DFT results

Crystal  Space group  Theory  Result
Ba2SeTe  Pmmn  r2SCAN meta-GGA  volume of the conventional unit cell 322.5 Å³; number of formula units Z 2
TiCu3  Pm-3m  r2SCAN+rVV10  conventional cell volume 51.74 Å³; number of formula units Z 1
CuRhF6  R-3  r2SCAN meta-GGA  unit cell volume (hexagonal axes, 24 atoms) 274.8 Å³
InN  F-43m  HSE06 hybrid DFT  unit-cell volume (8 atoms) 123.9 Å³
Ba3SrN4I2  P1  r2SCAN meta-GGA  cell volume V 262.6 Å³; number of formula units Z 1
ZrSiSe4  I41/a  r2SCAN meta-GGA  cell volume 535.2 Å³; number of atoms in the cell 24
Th7Cd2As5  Cmmm  r2SCAN meta-GGA  conventional cell volume 782.3 Å³; number of atoms in the cell 28
LaSiTe3  P21/c  r2SCAN+rVV10  volume of the unit cell (Z = 4) 642.0 Å³
HfZrN2  P63/mmc  DFT (PBEsol)  cell volume 92.98 Å³; number of formula units Z 2
SrMg2TeO6  R-3  DFT (PBEsol)  volume of the unit cell (hexagonal axes) 381.4 Å³; number of formula units Z 3
YScZrPbB3N  P-6m2  DFT (PBEsol)  cell volume (16 atoms) 220.6 Å³; volume per atom 13.79 Å³
WRuIrRh  F222  HSE06 hybrid DFT  conventional cell volume (Z = 4) 224.2 Å³; volume per atom 14.01 Å³